DFT results

According to HSEsol, ScZnSn (#63) has a unit cell volume of 231.9 Å³ and a number of atoms in the cell of 12.
At the r2SCAN+rVV10 level, K2HgBr4 (#11) shows a volume of the unit cell of 474.2 Å³, a number of formula units Z of 2 and a volume per atom of 33.87 Å³.
At the PET-OMat-S (machine-learned potential) level, NbWRu6Si4 (#139) shows a conventional cell volume of 325.0 Å³ and a number of atoms in the cell of 24.
According to DFT-r2SCAN, NaCaFeH6 (#216) has a conventional cell volume of 347.4 Å³, a number of formula units Z of 4 and a volume per atom of 9.650 Å³.
According to DFT-PBE, YCo2B6 (#65) has a cell volume V of 161.3 Å³ and a number of formula units Z of 2.
At the DFT-PBEsol level, Hf2CuGa (Fm-3m) shows a cell volume V (Z = 4) of 271.6 Å³.
According to DFT (LDA), zinc-blende LiF (F-43m) has a volume of the unit cell (Z = 4) of 77.95 Å³.
According to PET-OMat-S (machine-learned potential), NaCl-type CaTe has a volume of the unit cell (Z = 4) of 262.1 Å³.
At the mBEEF level, SnPtO4 (#65) shows a volume of the unit cell (12 atoms) of 138.2 Å³ and a volume per atom of 11.52 Å³.
At the DFT-r2SCAN level, CuAl2Si4O12 (#5) shows a volume of the unit cell of 1638 Å³, a number of atoms in the cell of 76 and a volume per atom of 21.55 Å³.
At the revPBE+D3 level, CH4O2Se (#2) shows a cell volume V of 166.6 Å³ and a number of atoms in the cell of 16.
At the DFT-PBEsol level, Mg5Se2Te3 (#119) shows a volume of the unit cell (20 atoms) of 605.5 Å³.
According to DFT-r2SCAN, NaIn3S5 (#55) has a unit cell volume (Z = 4) of 775.4 Å³.
At the DFT-r2SCAN level, RbKTeO3 (P-3) shows a unit-cell volume (12 atoms) of 255.1 Å³.
At the DFT-HSE06 level, GaBN2 (I-42d) shows a unit cell volume of 131.2 Å³ and a number of atoms in the cell of 16.
At the DFT-r2SCAN level, CuNiZn2Ge (#10) shows a volume of the conventional unit cell (10 atoms) of 138.8 Å³.